DFT results

HSE06 predicts that Ca replacing Sr in As2 Cu1 Pd1 Sr2 [P$\bar{6}$m2, no. 187] (1 in every 8 substituted) has a substitutional energy of 0.12 eV.